We ran rMS-RPBEl on BaZnSi (P6₃/mmc, No. 194) and found that its unit-cell volume is 163.9 Å³, its number of formula units Z is 2 and its volume per atom is 27.32 Å³.